With r²SCAN+rVV10, we obtain for Fm-3m CoSi2(111) on P-3m1 BaMg2P2(0001) a minimum atom–atom distance between film and substrate of 2.32 Å and a potential step due to the interface dipole of 2.16 eV. Calculations on Al replacing Ti in Ba2 Hf1 O6 Ti1 (space group P4mm) with r²SCAN with HSE06 band edges yield a PL band width W(300 K) for electron capture by the 0 state of 0.65 eV. With r²SCAN, we obtain for Cd6 S3 Te4 Zn1 (space group R3m) a calculated bandgap energy of 0.5 eV. With SevenNet-0 (machine-learned potential), we obtain for Pt5 Rh1 (space group C2/m) (+2.4% [100] uniaxial strain) a lowest optical-branch frequency at the BZ center (negative for an imaginary mode) of 44.84 cm-1. With r²SCAN, we obtain for Hf3Fe2Si3 (space group Cmcm) a shear modulus G of 100 GPa, a Young's modulus of 248 GPa, a Poisson ratio of 0.24, a theoretical density of 9.86 g/cm³, an inverse volume compressibility of 158 GPa and an A^U of 0.48. Calculations on C3 Ta1 Ti5 (space group C2/m) with r²SCAN yield a theoretical density of 6.33 g/cm³, a signed distance to the hull of all other phases (positive above) of 53 meV/atom, an atomisation energy per atom of 6.73 eV/atom and a DOS at EF of 0.72 per eV per atom. Calculations on CsTi3F9 (space group C2/m) with r²SCAN+U yield an electric field gradient Vzz at Cs of 3.99 ×10²¹ V/m², a quadrupole asymmetry parameter for cesium of 0.26, an absolute value of the nuclear quadrupole coupling constant of cesium of 0.331 MHz and a highest-frequency Cs NQR line of 0.070 MHz. Calculations on Cu1 F6 Ge1 Rb1 (space group P312) with DFT-LDA yield an electron band mass of 0.69 m0.